Simulation summary

Zr3Si [Pm-3n] | HSE06 | volume of the conventional unit cell (8 atoms) 159.6 Å³
LiBa4B3N6 [Im-3m] | PBEsol | volume of the conventional unit cell (28 atoms) 469.6 Å³ | volume per atom 16.77 Å³
PdAl2 [Fm-3m] | HSE06 | volume of the conventional unit cell 205.7 Å³ | number of atoms in the cell 12 | volume per atom 17.14 Å³
Ni3GeBiS2 [C2/m] | r²SCAN+rVV10 | volume of the conventional unit cell (28 atoms) 467.6 Å³
ScVO4 [Cmcm] | HSE06 | volume of the conventional unit cell 313.2 Å³ | number of formula units Z 4
Zn4SbPBr2 [I-4] | r2SCAN | volume of the conventional unit cell 415.0 Å³ | number of formula units Z 2
CrMoO3 [R-3] | HSE06 | volume of the conventional unit cell (hexagonal axes, 30 atoms) 311.1 Å³
Al2NP [P-4m2] | PET-MAD-S 1.6 (machine-learned potential) | volume of the conventional unit cell 118.0 Å³ | number of atoms in the cell 8